TaNbW2S8 (Pmm2); r²SCAN+rVV10; formation energy from the elements: -1.1 eV per atom